Calculated properties

| Crystal | Space group | Case | Theory | Remark | Result |
|---|---|---|---|---|---|
| LiY<sub>3</sub>Si<sub>2</sub>O<sub>8</sub>F<sub>2</sub> | C2/c | electrons in the conduction band | HSE06 + spin-orbit coupling | - | 600 K Seebeck coefficient when doped to 1e+18 carriers per cubic centimeter -547 μV/K; 600 K Seebeck coefficient when doped to 1e+19 carriers per cubic centimeter -350 μV/K; 600 K Seebeck coefficient when doped to 1e+20 carriers per cubic centimeter -167 μV/K; 600 K Seebeck coefficient when doped to 1e+21 carriers per cubic centimeter -52 μV/K |
| Sr<sub>4</sub>V<sub>2</sub>O<sub>9</sub> | P-3c1 | hole carriers | r²SCAN + spin-orbit coupling | The holes are so heavy that they may hop rather than move in bands, which the calculation assumes | 600 K Seebeck coefficient when doped to 1e+18 carriers per cubic centimeter 834 μV/K; 600 K Seebeck coefficient when doped to 1e+19 carriers per cubic centimeter 636 μV/K; 600 K Seebeck coefficient when doped to 1e+20 carriers per cubic centimeter 437 μV/K; 600 K Seebeck coefficient when doped to 1e+21 carriers per cubic centimeter 234 μV/K |
| ZnBeSe<sub>2</sub> | Cm | hole carriers | r²SCAN + spin-orbit coupling | - | 600 K Seebeck coefficient when doped to 1e+18 carriers per cubic centimeter 571 μV/K; 600 K Seebeck coefficient when doped to 1e+19 carriers per cubic centimeter 376 μV/K; 600 K Seebeck coefficient when doped to 1e+20 carriers per cubic centimeter 204 μV/K; 600 K Seebeck coefficient when doped to 1e+21 carriers per cubic centimeter 87 μV/K |
| cubic spinel germanium(IV) nitride | - | hole carriers | r²SCAN + spin-orbit coupling | - | 600 K Seebeck coefficient when doped to 1e+18 carriers per cubic centimeter 840 μV/K; 600 K Seebeck coefficient when doped to 1e+19 carriers per cubic centimeter 641 μV/K; 600 K Seebeck coefficient when doped to 1e+20 carriers per cubic centimeter 443 μV/K; 600 K Seebeck coefficient when doped to 1e+21 carriers per cubic centimeter 246 μV/K |
| CaSc<sub>2</sub>Te<sub>4</sub> | P2/m | electrons in the conduction band | r²SCAN + spin-orbit coupling | The undoped crystal's own electrons and holes change the coefficient by 10 μV/K or more up to 10¹⁸ per cm³ at 300 K, up to 10¹⁹ at 600 K and up to 10²⁰ at 900 K, and the second set's often at heavier doping and lower temperature too. Those values hang on the gap, and on giving electrons and holes the same relaxation time. r2SCAN usually makes a gap too narrow. HSE06 gives these bands a gap of 0.54 eV | 600 K Seebeck coefficient when doped to 1e+18 carriers per cubic centimeter -12 μV/K; 600 K Seebeck coefficient when doped to 1e+19 carriers per cubic centimeter -237 μV/K; 600 K Seebeck coefficient when doped to 1e+20 carriers per cubic centimeter -200 μV/K; 600 K Seebeck coefficient when doped to 1e+21 carriers per cubic centimeter -77 μV/K |
| 2H-silicon carbide | - | electrons in the conduction band | r²SCAN + spin-orbit coupling | - | 600 K Seebeck coefficient when doped to 1e+18 carriers per cubic centimeter -512 μV/K; 600 K Seebeck coefficient when doped to 1e+19 carriers per cubic centimeter -316 μV/K; 600 K Seebeck coefficient when doped to 1e+20 carriers per cubic centimeter -138 μV/K |
| Sr<sub>2</sub>Bi | I4/mmm | hole carriers | r²SCAN + spin-orbit coupling | The undoped crystal's own electrons and holes change the coefficient by 10 μV/K or more up to 10²⁰ per cm³ at 300 K, up to 10²¹ at 600 K and up to 10²¹ at 900 K, and the second set's often at heavier doping and lower temperature too. Those values, of which some even have their sign reversed, hang on the overlap, and on giving electrons and holes the same relaxation time. r2SCAN can close a real gap. HSE06 gives these bands no gap | 600 K Seebeck coefficient when doped to 1e+18 carriers per cubic centimeter 2 μV/K; 600 K Seebeck coefficient when doped to 1e+19 carriers per cubic centimeter 3 μV/K; 600 K Seebeck coefficient when doped to 1e+20 carriers per cubic centimeter 9 μV/K; 600 K Seebeck coefficient when doped to 1e+21 carriers per cubic centimeter 21 μV/K |
| MgInF<sub>5</sub> | C2/c | electrons in the conduction band | HSE06 + spin-orbit coupling | - | 600 K Seebeck coefficient when doped to 1e+18 carriers per cubic centimeter -512 μV/K; 600 K Seebeck coefficient when doped to 1e+19 carriers per cubic centimeter -315 μV/K; 600 K Seebeck coefficient when doped to 1e+20 carriers per cubic centimeter -137 μV/K |
| Mg<sub>6</sub>SnO<sub>8</sub> | Fm-3m | electrons in the conduction band | r²SCAN + spin-orbit coupling | - | 600 K Seebeck coefficient when doped to 1e+18 carriers per cubic centimeter -454 μV/K; 600 K Seebeck coefficient when doped to 1e+19 carriers per cubic centimeter -260 μV/K; 600 K Seebeck coefficient when doped to 1e+20 carriers per cubic centimeter -97 μV/K |
| Ag2AuPS4 | Fmm2 | holes | HSE06 + spin-orbit coupling | - | 600 K Seebeck coefficient when doped to 1e+18 carriers per cubic centimeter 664 μV/K; 600 K Seebeck coefficient when doped to 1e+19 carriers per cubic centimeter 468 μV/K; 600 K Seebeck coefficient when doped to 1e+20 carriers per cubic centimeter 281 μV/K; 600 K Seebeck coefficient when doped to 1e+21 carriers per cubic centimeter 132 μV/K |
| YAgSe2 | P212121 | holes | HSE06 + spin-orbit coupling | - | 600 K Seebeck coefficient when doped to 1e+18 carriers per cubic centimeter 512 μV/K; 600 K Seebeck coefficient when doped to 1e+19 carriers per cubic centimeter 316 μV/K; 600 K Seebeck coefficient when doped to 1e+20 carriers per cubic centimeter 141 μV/K; 600 K Seebeck coefficient when doped to 1e+21 carriers per cubic centimeter 60 μV/K |
| CsMo3Se3 | P63/m | holes | r²SCAN + spin-orbit coupling | The undoped crystal's own electrons and holes change the coefficient by 10 μV/K or more up to 10²⁰ per cm³ at 300 K, up to 10²⁰ at 600 K and up to 10²⁰ at 900 K, and the second set's often at heavier doping and lower temperature too. Those values, of which some even have their sign reversed, hang on the gap, and on giving electrons and holes the same relaxation time. r2SCAN usually makes a gap too narrow. HSE06 gives these bands a gap of 0.02 eV | 600 K Seebeck coefficient when doped to 1e+18 carriers per cubic centimeter -2 μV/K; 600 K Seebeck coefficient when doped to 1e+19 carriers per cubic centimeter -2 μV/K; 600 K Seebeck coefficient when doped to 1e+20 carriers per cubic centimeter -2 μV/K |
| HgC<sub>4</sub>N<sub>2</sub>H<sub>4</sub>Cl<sub>2</sub> | C2/m | electrons in the conduction band | r²SCAN + spin-orbit coupling | - | 600 K Seebeck coefficient when doped to 1e+18 carriers per cubic centimeter -660 μV/K; 600 K Seebeck coefficient when doped to 1e+19 carriers per cubic centimeter -462 μV/K; 600 K Seebeck coefficient when doped to 1e+20 carriers per cubic centimeter -267 μV/K; 600 K Seebeck coefficient when doped to 1e+21 carriers per cubic centimeter -96 μV/K |
| SnAs4Se7 | P-3m1 | holes | r²SCAN + spin-orbit coupling | The undoped crystal's own electrons and holes change the coefficient by 10 μV/K or more up to 10¹⁸ per cm³ at 300 K, up to 10¹⁹ at 600 K and up to 10²⁰ at 900 K, and the second set's often at heavier doping and lower temperature too. Those values, of which some even have their sign reversed, hang on the gap, and on giving electrons and holes the same relaxation time. r2SCAN usually makes a gap too narrow. HSE06 gives these bands a gap of 0.42 eV | 600 K Seebeck coefficient when doped to 1e+19 carriers per cubic centimeter 279 μV/K; 600 K Seebeck coefficient when doped to 1e+20 carriers per cubic centimeter 245 μV/K; 600 K Seebeck coefficient when doped to 1e+21 carriers per cubic centimeter 81 μV/K |
| Na5ReO6 | C2/m | electrons | HSE06 + spin-orbit coupling | - | 600 K Seebeck coefficient when doped to 1e+18 carriers per cubic centimeter -750 μV/K; 600 K Seebeck coefficient when doped to 1e+19 carriers per cubic centimeter -552 μV/K; 600 K Seebeck coefficient when doped to 1e+20 carriers per cubic centimeter -355 μV/K; 600 K Seebeck coefficient when doped to 1e+21 carriers per cubic centimeter -164 μV/K |
| La<sub>3</sub>YSc<sub>4</sub>O<sub>12</sub> | Pm | electrons in the conduction band | r²SCAN + spin-orbit coupling | - | 600 K Seebeck coefficient when doped to 1e+18 carriers per cubic centimeter -673 μV/K; 600 K Seebeck coefficient when doped to 1e+19 carriers per cubic centimeter -475 μV/K; 600 K Seebeck coefficient when doped to 1e+20 carriers per cubic centimeter -282 μV/K; 600 K Seebeck coefficient when doped to 1e+21 carriers per cubic centimeter -118 μV/K |